HSE gives Zr on Si's site in amorphous SiO2 (remark: this method missed its lab check; a learned potential made the glass; HSE06 spreads holes too much in silica) a standard deviation over sites of the vertical level above valence band (charge +1 to 0) of 0.43 eV and a standard deviation over sites of the vertical level above valence band (charge -1 to 0) of 0.57 eV.
HSE predicts that phosphorus at the scandium position in non-crystalline O60Sc40 (remark: this method missed its lab check; a learned potential made the glass) has a standard deviation over sites of the vertical level above valence band (charge +1 to +2) of 0.40 eV, a standard deviation over sites of the vertical level above valence band (charge +1 to 0) of 0.27 eV, a standard deviation over sites of the vertical level above valence band (charge 0 to +1) of 0.32 eV and a standard deviation over sites of the vertical level above valence band (charge -1 to 0) of 0.45 eV.
HSE predicts that interstitial Cl in amorphous SnO2 (remark: this method missed its lab check; a learned potential made the glass; only 3 of 6 sites gave a value; often inside a band) has a standard deviation over sites of the vertical level above valence band (charge 0 to -1) of 0.11 eV.
HSE gives interstitial boron in non-crystalline O60Y40 (remark: this method missed its lab check; a learned potential made the glass; only 2 of 6 sites gave a value) a standard deviation over sites of the vertical level above valence band (charge +2 to +1) of 0.21 eV.
HSE predicts that V on Zr's site in amorphous ZrSiO4 (remark: this method missed its lab check; a learned potential made the glass) has a standard deviation over sites of the vertical level above valence band (charge +1 to 0) of 0.45 eV, a standard deviation over sites of the vertical level above valence band (charge 0 to +1) of 0.33 eV, a standard deviation over sites of the vertical level above valence band (charge 0 to -1) of 0.40 eV, a standard deviation over sites of the vertical level above valence band (charge -1 to 0) of 0.37 eV and a standard deviation over sites of the vertical level above valence band (charge -2 to -1) of 0.56 eV.
HSE gives interstitial gold in non-crystalline O71.43Ta28.57 (remark: this method missed its lab check; a learned potential made the glass; often inside a band) a standard deviation over sites of the vertical level above valence band (charge +2 to +3) of 0.34 eV.
HSE predicts that interstitial silver in non-crystalline Al50N50 (remark: this method missed its lab check in oxides; a learned potential made the glass; only 3 of 6 sites gave a value) has a standard deviation over sites of the vertical level above valence band (charge 0 to +1) of 0.59 eV, a standard deviation over sites of the vertical level above valence band (charge 0 to -1) of 0.57 eV and a standard deviation over sites of the vertical level above valence band (charge -1 to 0) of 0.51 eV.
HSE gives an oxygen interstitial in non-crystalline Ge33.33O66.67 (remark: this method missed its lab check; a learned potential made the glass; often inside a band) a standard deviation over sites of the vertical level above valence band (charge -1 to -2) of 0.90 eV.